Computed values

CrCoNi3 (P21/m, No. 11)
functional: r2SCAN
N_3d(EF) of Cr in states/(eV·Cr atom): 0.79
N_3d(EF) of Co in states/(eV·Co atom): 0.96
N_3d(EF) of Ni in states/(eV·Ni atom): 0.86

Ti2V5Mo2 (C2/m, No. 12)
functional: r2SCAN
N_3d(EF) of Ti in states/(eV·Ti atom): 0.89
N_3d(EF) of V in states/(eV·V atom): 1.03
N_4d(EF) of Mo in states/(eV·Mo atom): 0.54

Sc8C4N (R-3m)
functional: r2SCAN
N_3d(EF) of Sc in states/(eV·Sc atom): 0.25
N_2p(EF) of C in states/(eV·C atom): 0.051
N_2p(EF) of N in states/(eV·N atom): 0.022

Mg17PdGa11 (Cm)
functional: r2SCAN
N_4d(EF) of Pd in states/(eV·Pd atom): 0.20
N_4s(EF) of Ga in states/(eV·Ga atom): 0.11
N_4p(EF) of Ga in states/(eV·Ga atom): 0.35